According to r²SCAN, a nearest-neighbor O(As)–Si(As) pair in zinc blende GaAs (No. 216) has a lowest energy found relative to the nearest pair (charge 0, 5.67 Å apart) of 0.19 eV.
According to r²SCAN, a nearest-neighbor Al(Zn)–Cl(Se) pair in zinc blende ZnSe (No. 216) has a lowest energy found relative to the nearest pair (charge +2, 4.7 Å apart) of -0.17 eV.
At the r²SCAN level, a nearest-neighbor Nb(Mo)–P(S) pair in 2H-MoS2 (No. 194) shows a lowest energy found relative to the nearest pair (charge -2, 3.98 Å apart) of -0.33 eV, a lowest energy found relative to the nearest pair (charge -2, 4.61 Å apart) of -0.60 eV and a lowest energy found relative to the nearest pair (charge -2, 5.08 Å apart) of -0.35 eV.